| Formula | Symmetry | Case | Method | Remark | Result |
|---|---|---|---|---|---|
| Sc3Ru | Cmcm | - | r²SCAN | - | σ_abs/V for a small spherical nanoparticle in water at λ = 400–700 nm 14 μm²/μm³; σ_abs/V for a small spherical nanoparticle in water at λ = 700–1350 nm 5.0 μm²/μm³ |
| V4Cr3Rh | P4/mmm | - | r²SCAN | - | σ_abs/V for a small spherical nanoparticle in water at λ = 400–700 nm 7.7 μm²/μm³; σ_abs/V for a small spherical nanoparticle in water at λ = 700–1350 nm 3.9 μm²/μm³ |
| BiSbTe3 | C2/m | temperature: 600, bands: hse06, carriers: electrons, doping: 19 | perturbation theory (r2SCAN) | - | ε∞ (AMSET input) 22.7 |
| P4/mmm MnIr(110)/I4/mmm Sm2O2Te(102) Schottky contact | - | - | r2SCAN+rVV10 with HSE06 band edges | this method failed a lab check: a barrier's change between two metals on one substrate; 4f levels left out | n-SBH 1.02 eV; p-SBH 1.00 eV |